| crystal | space group | experiment | theory | largest eigenvalue of the hole effective mass tensor [m_0] | hole DOS mass m<sub>dh</sub> [m_0] | effective density of states in the valence band at room temperature [per cm³] |
|---|---|---|---|---|---|---|
| hexagonal GeSb4Te7 | P-3m1 | hole mass 0.46 m_e (conductivity mass, strongly degenerate p-type) | HSE06 + SOC | 0.69 | 0.085 | 6.2e+17 |